Simulation summary

V3Zn [Cmmm, No. 65]
functional: DFT-r2SCAN
E_above_hull: 8 meV atom⁻¹
cohesion energy: 3.91 eV per atom
density of states at the Fermi energy: 0.89 per eV per atom
unrenormalised electronic heat capacity coefficient: 8.44 mJ/(mol K²)
ρ: 6.77 g cm⁻³